DFT results

formula  space group  theory  remark  result
Na2AgAuS2  P-6m2  PBEsol  -  volume of the unit cell (Z = 1) 122.0 Å³
Sr₃LaV₂O₉  P6₃/mmc  PBE+U  -  volume of the unit cell (30 atoms) 443.4 Å³
Ti4Al3  P6/mmm  r2SCAN  -  volume of the unit cell (Z = 1) 113.1 Å³; volume per atom 16.16 Å³
Y5Si3H  P63/mcm  r2SCAN  -  volume of the unit cell (18 atoms) 389.3 Å³
In₂Y₆Ga₃Si  I4mm  TM  -  volume of the unit cell (Z = 2) 556.4 Å³; volume per atom 23.18 Å³
WMoS3Se  P3m1  r2SCAN+rVV10  -  volume of the unit cell (6 atoms) 112.3 Å³; volume per atom 18.71 Å³
InCrCN  P4/mmm  SevenNet-0 (machine-learned potential)  -  volume of the unit cell (Z = 1) 46.96 Å³
SnGeC3  R3m  r2SCAN  -  volume of the unit cell (hexagonal axes, Z = 6) 377.0 Å³
Au3AgCu2  P4/mmm  HISS+SOC  doubtful: it relaxed to a cell whose proportions differ from the given one's by over 8%  volume of the unit cell (6 atoms) 93.20 Å³
rock-salt TiC  Fm-3m  GFN1-xTB (tight binding)  -  volume of the unit cell 78.39 Å³; number of formula units Z 4
Cr₂Ni₅Rh  I4/mmm  PET-OMat-S (machine-learned potential)  -  volume of the unit cell (Z = 2) 185.1 Å³
Ge₃TaSb₂₃Se₄₃  R3  r2SCAN+rVV10  -  volume of the unit cell (hexagonal axes, 210 atoms) 8551 Å³
CaCoP₄O₁₂  C2/c  r2SCAN+U  -  volume of the unit cell (72 atoms) 927.4 Å³; volume per atom 12.88 Å³
CaPd₃  P4̄m2  r2SCAN  -  volume of the unit cell (12 atoms) 215.8 Å³
Lu₅Si₃  P6₃/mcm  PET-OMATPES (a learned potential that was trained on r2SCAN), at its own relaxed structure and not DFT's  -  volume of the unit cell (Z = 2) 357.3 Å³; volume per atom 22.33 Å³
Sc₆MoO₁₂  R3̄  r2SCAN  -  volume of the unit cell (hexagonal axes) 644.1 Å³; number of atoms in the cell 57; volume per atom 11.30 Å³
TlInAsI  Fmmm  LDA  -  volume of the unit cell 939.0 Å³; number of atoms in the cell 32; volume per atom 29.34 Å³
BaPb₂IF₅  P4/nmm  r2SCAN  -  volume of the unit cell 366.1 Å³; number of formula units Z 2; volume per atom 20.34 Å³
Mg₂Tl  P6̄2m  PBEsol  -  volume of the unit cell (9 atoms) 206.3 Å³
Nb4W2PtCu  R-3m  HISS  -  volume of the unit cell (hexagonal axes) 390.9 Å³; number of formula units Z 3
Ba₂ZrMoO₆  I4/mmm  r2SCAN+U  -  volume of the unit cell 284.8 Å³; number of atoms in the cell 20
Cd₅HgS₆  Cm  Stillinger-Weber (force field)  -  volume of the unit cell 597.2 Å³; number of formula units Z 2
Mg₇TaO₅N₃  P4mm  r2SCAN+rVV10  -  volume of the unit cell (Z = 1) 154.4 Å³
LiIn₃  I4/mmm  r2SCAN  -  volume of the unit cell 183.9 Å³; number of formula units Z 2